DFT (r2SCAN) predicts that tetragonal AgGa₂Nb [P4/mmm] has a L* value of 73, a color coordinate a* of -1, a CIELAB b* of -2 and a C*ab of 2.

DFT (r2SCAN) gives tetragonal Ca₂Pd₄ScSn₃ [P-4m2] a L* value of 76, a color coordinate a* of 6, a CIELAB b* of 2 and a C*ab of 6.

DFT (r2SCAN) predicts that Zr5Mn4Ni [P4/mmm] has a L* value of 81, a color coordinate a* of 0.00, a CIELAB b* of 6 and a C*ab of 6.

DFT (r2SCAN) predicts that tetragonal PtRhSc₂ [P4/mmm] has a L* value of 73, a color coordinate a* of 10, a CIELAB b* of 25 and a C*ab of 27.